- VMoO$_2$ (No. 7), Mo 3d core level, reference: molybdenum, in space group 229: r²SCAN binding energy from the Fermi level 227.47 eV, binding energy shift -0.43 eV, initial state part of the shift -0.48 eV, screening part of the shift 0.05 eV
- AlTiN2 (P4/mmm), Ti 2p core level, reference: titanium, in space group 194: r²SCAN binding energy from the Fermi level 454.63 eV, binding energy shift 0.83 eV, initial state part of the shift 1.05 eV, screening part of the shift -0.21 eV
- ZrSn$_2$ (No. 70), Sn 3d5/2 core level: HSE06 binding energy from the Fermi level 482.16 eV
- delafossite CoPdO2 (R-3m), Co 2p core level, reference: CoTe2, in space group 164: r²SCAN binding energy from the Fermi level 779.68 eV, binding energy shift 1.62 eV, initial state part of the shift 1.21 eV, screening part of the shift 0.42 eV
- BaNi$_2$P$_2$ (No. 139), P 2p3/2 core level: HSE06 binding energy from the Fermi level 128.49 eV